Calculated properties

Al₂EuGe₂ [P-3m1, trigonal] / DFT (PBEsol) / unit cell volume 106.9 Å³ / number of atoms in the cell 5
SnGaCa₂ [Amm2, orthorhombic] / r2SCAN meta-GGA / unit cell volume (8 atoms) 226.7 Å³
EuCsF₃ [Pm-3m, cubic] / r2SCAN+rVV10 / unit cell volume (5 atoms) 107.0 Å³
MgCoRuZr [F-43m, cubic] / MACE-MPA-0 (machine-learned potential) / unit cell volume (16 atoms) 251.8 Å³